{"formula": "LaNiIrO6", "sg": "No. 149", "case": "La 3d core level, reference: fcc lanthanum, in space group 225", "xc": "r2SCAN", "initial-state CLS [eV]": -2.25, "core-hole screening contribution to the binding energy shift [eV]": 2.47}